Simulation summary

spinel zinc chromite by r²SCAN+D4 -> calculated band gap 2.65 eV
BaI2(001) deposited on BaAl2O4(0001) by r²SCAN+rVV10 -> ideal work of separation 0.992 J m-2, shortest nearest-neighbour distance across the interface 2.62 angstrom, interface dipole potential step ΔV 0.498 eV
NpCaCsCl6 [P-31c] by r²SCAN+U -> shortest Ca–Cl distance 2.74 angstrom, shortest Np–Cl distance 2.77 angstrom, shortest Cs–Cl distance 3.51 angstrom
AuInSn [P42/mmc] by r²SCAN -> 5s orbital population per Sn atom (occupied states) 1.6, Sn 5s-band center vs. E_F (occupied states) -7.17 eV, 5p orbital population per Sn atom (occupied states) 2.5, Sn 5p-band center vs. E_F (occupied states) -3.65 eV